Calculated properties

CaAgN in P42/mmc, tetragonal by PBEsol -> cell volume (6 atoms) 102.1 Å³, volume per atom 17.02 Å³
PtCoNi in P3m1, trigonal by LDA -> volume of the conventional unit cell 72.09 Å³, number of atoms in the cell 6, volume per atom 12.02 Å³
ScZr7 in Immm by MACE-MPA-0 (machine-learned potential) -> conventional cell volume (Z = 2) 374.8 Å³
TaMo5 in Cmmm, orthorhombic by EAM (force field) -> unit cell volume (12 atoms) 191.1 Å³